DFT results

Formula  Symmetry  Case  Method  Remark  Result
Na$_2$BaOS  Cmcm  -  r²SCAN shifted to the HSE06 gap  -  photon energy at which the direct absorption coefficient reaches 1 μm⁻¹ 3.74 eV; theoretical absorption threshold measured from the band-gap energy 0.10 eV; photon energy at which the direct absorption coefficient reaches 10 μm⁻¹ 4.69 eV; direct absorption coefficient at 589 nm 0.00 per μm; ideal solar cell efficiency η (thickness L = 0.5 μm, direct absorption) 0.4 %
Y2Be2FeSi2O10  P21/c  at 600 K  r²SCAN+U  -  intragrain lattice thermal conductivity along a for a grain size of 100 nm 2.8 W m⁻¹ K⁻¹; lattice thermal conductivity κ$_L$ of an individual 100 nm crystallite along the b axis 2.9 W m⁻¹ K⁻¹; lattice thermal conductivity along the c axis within a single 100 nm grain 3.3 W m⁻¹ K⁻¹
PdRuO4  Cmmm  -  r2SCAN  -  wavelength at the reflectance minimum 670 nm; dip reflectance 38 %
C$_{12}$H$_{12}$Cl$_4$N$_{10}$Zn  P$\bar{1}$  -  r²SCAN+rVV10  -  theoretical band gap 3.1 eV
SrBi  C2/m  -  r²SCAN+rVV10  -  bulk resistivity times mean free path along the axis where the product is largest 161 ×10⁻¹⁶ Ω m²
Sr$_2$BeUS$_5$  Cmc2$_1$  -  r2SCAN  -  occupation n_6d per U atom 2.4; occupation n_5f per U atom 2.9; occupied U 5f band centre relative to the VBM -1.25 eV; occupation n_3p per S atom 4.8; occupied S 3p band centre relative to the VBM -3.21 eV
AgLa4N  Pmmn  -  r2SCAN  -  real part of the dielectric function at 633 nm -3.9; imaginary part of the dielectric function at 633 nm 13
MgLaSn  I4/mmm  (100) surface, 6.8 Å film  r2SCAN  -  surface energy 1.1 J m⁻²
YScCu6  P4/mmm  -  optB88-vdW  -  atomic volume 15 Å³/atom
V$_2$MnRu  P4/mmm  (1 0 0) surface, top layer a half layer of V, then MnRu  r2SCAN  -  surface energy 2.7 J m⁻²
SrCu3Rh4O12  Im-3  -  r²SCAN+U  -  theoretical energy gap E$_g$ in the insulating spin channel 1.01 eV
NaRhZrO$_4$  Imma  point defect V$_{Rh}$, in the growth that favours it most  r²SCAN with HSE06 band edges  further charges may be stable  defect formation energy at the valence band maximum (q = -2) 3.63 eV; defect formation energy at the valence band maximum (q = -3) 4.88 eV